DFT results

| Crystal | Symmetry | Theory | Result |
|---|---|---|---|
| Hf3Pt2CuZn3 | P-62m | r²SCAN | density of states at the Fermi level with spin-orbit coupling 0.61 per eV per atom; cohesive energy Ec including the spin-orbit interaction 4.77 eV/atom |
| TiAgAuIn | I-4m2 | r²SCAN | density of states at the Fermi level with spin-orbit coupling 0.42 per eV per atom |
| SrCuNpSe4 | P21/m | r²SCAN | density of states at the Fermi level with spin-orbit coupling 0.43 per eV per atom |
| FrV2Br6 | C2/m | r2SCAN+U+rVV10 | density of states at the Fermi level with spin-orbit coupling 0.41 per eV per atom |
| Ca2PdPt2 | Immm | r²SCAN | density of states at the Fermi level with spin-orbit coupling 0.35 per eV per atom |
| Ta2RhAu | P4/mmm | r²SCAN | density of states at the Fermi level with spin-orbit coupling 0.82 per eV per atom |
| Sr2MgPd4Bi3 | P-4m2 | r2SCAN+rVV10 | density of states at the Fermi level with spin-orbit coupling 0.47 per eV per atom |
| CsPdNpSe3 | Cmcm | r2SCAN+rVV10 | density of states at the Fermi level with spin-orbit coupling 0.42 per eV per atom |
| ErIrSn | P-62m | r²SCAN | density of states at the Fermi level with spin-orbit coupling 0.60 per eV per atom |
| Ta6W5Mo | Immm | r²SCAN | density of states at the Fermi level with spin-orbit coupling 0.78 per eV per atom |
| Ta2VPd9 | P4/mmm | r²SCAN | density of states at the Fermi level with spin-orbit coupling 0.23 per eV per atom |
| Mg3IrGa3 | C2/m | r²SCAN | density of states at the Fermi level with spin-orbit coupling 0.34 per eV per atom |